Calculated properties

A selenium-on-molybdenum antisite in W₇MoSe₁₆ [P6̄m2] was studied in r²SCAN+rVV10 with HSE06 band edges, where its no. of unpaired e⁻ (charge +1) equals 1, its no. of unpaired e⁻ (charge 0) equals 0.00, its no. of unpaired e⁻ (charge -1) equals 1 and its no. of unpaired e⁻ (charge -2) equals 0.00.
An indium self-interstitial in In₃AlO₆ [R3̄] was studied in r²SCAN with HSE06 band edges (remark: further charges may be stable), where its no. of unpaired e⁻ (charge +3) equals 0.00 and its no. of unpaired e⁻ (charge +2) equals 1.
Within r²SCAN+rVV10 with HSE06 band edges, tungsten substituting for niobium in KCu₂NbSe₄ [Ama2] is found to have a no. of unpaired e⁻ (charge +1) of 0.00, a no. of unpaired e⁻ (charge 0) of 1 and a no. of unpaired e⁻ (charge -1) of 2.
Within r²SCAN with HSE06 band edges, lithium substituting for zinc in 8H-zinc sulphide (2b site (1/3, 2/3, 0.12)) (remark: further charges may be stable) is found to have a no. of unpaired e⁻ (charge 0) of 1 and a no. of unpaired e⁻ (charge -1) of 0.00.